Calculated properties

PBEsol run on ScPtCd in I4mm, No. 107 finished: ⟨ρλ⟩ (orientational average) = 19.56 10⁻¹⁶ Ω m², resistivity–mean free path product in the basal plane = 15.52 10⁻¹⁶ Ω m², ρλ along the c-axis = 40.85 10⁻¹⁶ Ω m², polycrystalline Poisson's ratio ν (Hill average) = 0.326